LiFeS2 (R3m)
functional: r2SCANh
net moment per formula unit: 0.00 μB

FeCoAs2 (Pmn21)
functional: r²SCAN
remark: the magnetic order is undecided
total magnetic moment per formula unit: 0.95 μB

HoCrO3 (Pnma)
functional: r2SCANh
remark: 4f moments left out
net magnetic moment: 0.00 μB per formula unit

TlRa2PaO6 (R-3)
functional: r²SCAN
magnetic moment: 0.00 μB per formula unit

CsLuSe2 (P63/mmc)
functional: r2SCAN+rVV10
net magnetic moment: 0.00 μB/formula unit

lutetium ruthenium germanide LuRuGe (Pnma)
functional: r2SCAN+rVV10
magnetic moment: 0.00 μB per formula unit

shandite-type Pd₃Tl₂S₂
functional: r²SCAN
magnetic moment: 0.00 μB/formula unit

MnCo2Ge (Fm-3m)
functional: rev-vdW-DF2+SOC
magnetic moment: 5.00 μB/formula unit

intermetallic CrNiAuPd (Pmmm)
functional: BEEF-vdW
remark: another spin order may be lower
total spin moment: 3.35 μB/formula unit

lithium uranium oxide Li₃UO₄ (I4/mmm)
functional: PBEsol+U+SOC
remark: other calculations of this phase find no net moment
magnetic moment: 0.68 μB/formula unit

KAuF₆ (potassium hexafluoroaurate(V)) (R3̄)
functional: r2SCAN+rVV10
net moment per formula unit: 0.00 μB

Fe2 O14 P4 Sr1 (P1̄)
functional: rSCAN
remark: not the ground state
total magnetic moment: 10.00 μB per formula unit

BeP2 (P41212)
functional: HSE
magnetic moment: 0.00 μB per formula unit

cesium lithium uranium selenide CsLiUSe₃ (Cmcm)
functional: r2SCAN+rVV10
magnetic moment: 0.00 μB per formula unit

intermetallic VPd₆Zn (P4/mmm)
functional: r²SCAN
total magnetic moment per formula unit: 0.00 μB

B1 Bi1 Ni2 O10 P2 (P2₁/m)
functional: r2SCAN+U
net magnetic moment: 0.00 μB/formula unit

6H-perovskite Ba₃LuIr₂O₉
functional: r²SCAN
magnetic moment per formula unit: 0.94 μB

Sr2Cu2Ga (Immm)
functional: r²SCAN
total spin moment per formula unit: 0.00 μB

zircon-type dysprosium orthovanadate
functional: PBEsol+SOC
remark: other calculations of this phase find no net moment
magnetic moment per formula unit: 4.91 μB

intermetallic Pt₂ZrIn (P6₃/mmc)
functional: r²SCAN
total magnetic moment: 0.00 μB per formula unit

B2 Eu3 O6 (R3̄m)
functional: r²SCAN
magnetic moment per formula unit: 21.00 μB

hexagonal perovskite RbCoCl3 (P63/mmc)
functional: r2SCAN+U
total magnetic moment: 0.00 μB per formula unit

titanium hafnium tungsten nitride TiHfW₂N₄ (Pmm2)
functional: LDA
net magnetisation per formula unit: 0.00 μB

yttrium rhodium silicide Y₃Rh₂Si₃ (Cmcm)
functional: r²SCAN
net magnetic moment: 0.00 μB per formula unit